Computed values

We ran r²SCAN on SrHg3 in P63/mmc and found that its elastic shear modulus is 8.9 GPa, its Young's modulus is 24.8 GPa, its Poisson ratio (ν) is 0.39, its density ρ is 10.5 g/cm3, its bulk modulus −V(∂P/∂V) is 36.3 GPa and its AU is 0.72.